First-principles data

FeTi4 (space group I4/mmm) was studied in r²SCAN, where its absorption cross section per unit volume of a small sphere in water from 400 to 700 nm equals 11 μm²/μm³ and its absorption cross section per unit volume of a small sphere in water from 700 to 1350 nm equals 5.4 μm²/μm³.
Ta3Zr6Li2C6O6 (0 0 1) (space group C2/m) was studied in r²SCAN, where its work function equals 2.1 eV.
Within r2SCAN+rVV10, Nd2TeS2 (space group P-3m1) is found to have a shear modulus μ of 25.1 GPa, an E of 66.5 GPa, a transverse contraction ratio of 0.33, a volumetric mass density of 5.55 g/cm3, a bulk modulus of 63.2 GPa and a universal anisotropy index A^U of 0.86.
PtNi3Si4 (space group P2_1/m) was studied in r²SCAN, where its optical reflectivity R at 450 nm equals 46 %, its optical reflectivity R at 550 nm equals 49 %, its optical reflectivity R at 633 nm equals 48 % and its optical reflectivity R at 650 nm equals 48 %.
VRuCaO6 (space group P-31c) was studied in r²SCAN, where its E_form equals -2.2 eV/atom.
EuPSe3 (space group P21/c) was studied in r2SCAN+rVV10, where its density-of-states mass of conduction electrons equals 0.94 m₀, its effective DOS Nc (T = 300 K) equals 2.3e+19 cm⁻³, its energy offset of the next same-spin conduction band equals 0.14 eV, its energy separation to the opposite-spin conduction band minimum equals 0.05 eV, its hole density-of-states effective mass equals 36 m₀ and its 300 K effective density of valence-band states NV equals 5.5e+21 cm⁻³.
Within r²SCAN, OsRb5O6 (space group C2/m) is found to have a me* along [101] of 1.4 m₀, an electron effective mass along the b axis of 6.2 m₀ and an electron m* at 3° relative to [10−1] of 9.0 m₀.
SrB2O4 (space group Cc) was studied in r²SCAN, where its hole band mass in a direction inclined at 3° to [001] equals 3.5 m₀, its hole effective mass at 3° from the normal to the bc plane equals 17 m₀ and its mh* (∥ b) equals 31 m₀.
Within r2SCAN+rVV10, InLaCa2Te4 (space group P2/m) is found to have a root-mean-square displacement of Ca along one axis at 0 K of 0.056 Å, a root-mean-square displacement of La along one axis at 0 K of 0.039 Å, a root-mean-square displacement of In along one axis at 0 K of 0.048 Å and a root-mean-square displacement of Te along one axis at 0 K of 0.042 Å.
Within HSE06, half-Heusler BiNiY (1 1 1) (top layer Bi, then Ni, from the bulk band edges) is found to have a surface EA of 4.5 eV.
Cs3HI2 (space group P-3m1) was studied in r2SCAN+rVV10, where its density-of-states mass of conduction electrons equals 0.52 m₀, its effective DOS Nc (T = 300 K) equals 9.4e+18 cm⁻³, its energy separation to the next conduction band equals 0.68 eV, its effective mass of holes equals 21 m₀, its hole density-of-states effective mass equals 20 m₀ and its 300 K effective density of valence-band states NV equals 2.3e+21 cm⁻³.
IrRhCo6 (space group P-6m2) was studied in r2SCAN + SOC, where its magnetocrystalline anisotropy constant equals 2.26 MJ/m³, its MAE equals 0.22 meV per magnetic atom, its anisotropy field equals 3.5 T, its magnetic hardness parameter √(K/(μ₀M_s²)) equals 1.04, its theoretical maximum energy product equals 520 kJ/m³ and its spin-only saturation magnetization μ₀M_s equals 1.62 T.